DFT results

| Formula | Symmetry | Functional | Specific heat (300 K) [J/(g K)] |
|---|---|---|---|
| monoclinic SrBiO3 | - | r2SCAN | 0.321 |
| In6 O12 W1 | No. 148 | r2SCAN | 0.354 |
| Al4 Bi2 O9 | No. 55 | r2SCAN | 0.395 |